Calculated properties

DD-RSH-CAM run on AgAcCaTe3 [P21/m, #11], La incorporated on the Ca sublattice finished: transition level above valence band (+1/0) = 1.67 eV, transition level below conduction band (+1/0) = 0.03 eV